Calculated properties

Calculations on LaAu4Sn12 (Im-3) with r2SCAN yield a calculated band-gap energy of 0.0 eV. Calculations on W$_{2}$NiB$_{2}$ (P4/mbm) with r2SCAN yield a minimum B–B interatomic distance of 1.80 Å, a NN Ni–B separation of 2.29 Å and a NN W–B separation of 2.32 Å.